Calculated properties

pyrochlore LHO; r2SCAN+rVV10; unit cell volume (Z = 8) 1241 Å³; volume per atom 14.10 Å³